First-principles data

Calculations on VO2(R) with MACE-MPA-0 (machine-learned potential) yield a cell volume of 62.05 Å³ and a number of formula units Z of 2.
Calculations on Hf1 O8 Ti1 V2 [P2, No. 3] with PBEsol yield a unit cell volume of 139.1 Å³ and a number of atoms in the cell of 12.
With r²SCAN+D3(BJ), we obtain for Br1 Cl1 Ta1 [P3m1, No. 156] (remark: doubtful: the cells may be in different spin or electronic states, so their differences needn't come from the stated change) a cell volume V of 62.13 Å³ and a number of atoms in the cell of 3.
With SevenNet-0 (machine-learned potential), we obtain for Ca2 Mg1 Te3 [Immm, No. 71] a unit cell volume of 371.3 Å³, a number of atoms in the cell of 12 and a volume per atom of 30.95 Å³.
Calculations on Bi1 Nd2 O2 [I4/mmm, No. 139] with PBEsol yield a cell volume (10 atoms) of 210.3 Å³.
With r²SCAN, we obtain for Mo4 Nb1 Pt2 Ru1 [P-4m2, No. 115] a volume of the unit cell (8 atoms) of 124.8 Å³.
With r²SCAN, we obtain for ZrHfO4 [C2/m] a unit cell volume of 340.4 Å³ and a number of formula units Z of 4.
With r²SCAN, we obtain for Be1 Fe2 W1 [Fm-3m, No. 225] a unit-cell volume of 187.5 Å³ and a number of formula units Z of 4.
With HSE06+D3(BJ), we obtain for Nb1 Se8 Ta3 [R3m, No. 160] a unit cell volume (hexagonal axes) of 736.6 Å³, a number of formula units Z of 3 and a volume per atom of 20.46 Å³.
With PET-OMat-S (machine-learned potential), we obtain for Cr1 Li1 Se2 [R3m, No. 160] a volume of the conventional unit cell (hexagonal axes) of 243.1 Å³, a number of atoms in the cell of 12 and a volume per atom of 20.26 Å³.
With PBE0, we obtain for Al1 Ca1 Ge1 H1 [P3m1, No. 156] a unit cell volume of 70.66 Å³ and a number of formula units Z of 1.
With r²SCAN, we obtain for C1 Cr2 N1 Sc6 [Fm-3m, No. 225] a unit cell volume of 734.2 Å³ and a number of atoms in the cell of 40.
With r²SCAN, we obtain for B4 C1 O6 Si1 [F-43m, No. 216] a unit cell volume (48 atoms) of 356.2 Å³.
Calculations on K3 Mo1 S3 [C2/m, No. 12] with r²SCAN+rVV10 yield a unit-cell volume of 782.6 Å³, a number of formula units Z of 4 and a volume per atom of 27.95 Å³.
With HSEsol+SOC, we obtain for RaTe [Fm-3m] a unit cell volume of 365.5 Å³ and a number of formula units Z of 4.
With optB88-vdW, we obtain for cubic CdSe [F-43m, No. 216] a unit cell volume (8 atoms) of 237.1 Å³.
Calculations on PtNi3Ge2Si2 [Pm] with PBE yield a cell volume V of 110.7 Å³ and a number of formula units Z of 1.
Calculations on Ac2CoSi [P-3m1] with r²SCAN+rVV10 yield a cell volume of 235.4 Å³ and a number of atoms in the cell of 8.
With SevenNet-l3i5 (machine-learned potential), we obtain for Ge2 Ir1 Pt1 [Pmc2_1, No. 26] a volume of the conventional unit cell (8 atoms) of 131.6 Å³.
Calculations on FeCo2Mg4 [I4/mmm] with PBEsol yield a cell volume (Z = 2) of 222.3 Å³ and a volume per atom of 15.88 Å³.
With r²SCAN+rVV10, we obtain for Cu3 In1 [Fm-3m, No. 225] a volume of the unit cell of 218.1 Å³ and a number of formula units Z of 4.
With r²SCAN+rVV10, we obtain for I4 Na2 Rb1 Tl1 [P2/m, No. 10] a volume of the conventional unit cell of 309.0 Å³ and a number of formula units Z of 1.
Calculations on Hf1 In2 [P4/mmm, No. 123] with MACE-MPA-0 (machine-learned potential) yield a unit cell volume (Z = 1) of 70.93 Å³ and a volume per atom of 23.64 Å³.
With EAM (force field), we obtain for Fe1 Pd8 [I4/mmm, No. 139] a volume of the conventional unit cell of 259.1 Å³ and a number of formula units Z of 2.